DFT results

When Pr5Ge3O13 (space group #176) is calculated with HSE06 hybrid DFT, the cell volume is 611.5 Å³, the number of formula units Z is 2 and the volume per atom is 14.56 Å³.
We ran DFT (PBEsol) on KNaZn2P2 (space group P4mm) and found that its unit cell volume is 123.6 Å³ and its number of formula units Z is 1.
We ran DFT (PBEsol) on fluorite-type BaBr2 and found that its unit cell volume (Z = 4) is 438.3 Å³ and its volume per atom is 36.52 Å³.
We ran revPBE on PdK2Se10 (space group #55) (remark: it relaxed far from the starting structure) and found that its cell volume V is 2152 Å³ and its number of formula units Z is 4.
When ZnCdMg2Te2Se2 (space group #25) is calculated with HSE06 hybrid DFT, the cell volume V is 234.6 Å³ and the number of formula units Z is 1.
We ran HSE06 hybrid DFT on PbSi4O9 (space group C2) and found that its unit cell volume (28 atoms) is 311.7 Å³.
We ran B3LYP on AlNb4C3 (space group #194) and found that its volume of the conventional unit cell (Z = 2) is 210.4 Å³.
When Os2LaSi2 (space group #139) is calculated with r2SCAN meta-GGA, the cell volume (10 atoms) is 179.6 Å³.
When Sn3Sr2O8 (space group #12) is calculated with B3LYP, the cell volume V is 398.5 Å³, the number of atoms in the cell is 26 and the volume per atom is 15.33 Å³.
We ran DFT (PBEsol) on SnPbCs2I6 (space group #83) and found that its volume of the unit cell (10 atoms) is 461.6 Å³.
We ran MS0 on ScSO (space group Cm) and found that its cell volume (12 atoms) is 188.1 Å³.
When NaGeSb (space group #186) is calculated with r2SCAN meta-GGA, the unit cell volume is 166.8 Å³, the number of formula units Z is 2 and the volume per atom is 27.79 Å³.
We ran r2SCAN meta-GGA on AlCa6Si2 (space group #71) and found that its volume of the conventional unit cell (36 atoms) is 1059 Å³.
When B-Ta2O5 (space group #15) is calculated with r2SCAN meta-GGA, the unit cell volume is 336.8 Å³ and the number of formula units Z is 4.
When Zn2HgMg2Se5 (space group #119) is calculated with r2SCAN+rVV10, the volume of the conventional unit cell is 502.0 Å³, the number of formula units Z is 2 and the volume per atom is 25.10 Å³.
When Sn2Rh (space group #225) is calculated with r2SCAN meta-GGA, the unit cell volume is 255.6 Å³, the number of atoms in the cell is 12 and the volume per atom is 21.30 Å³.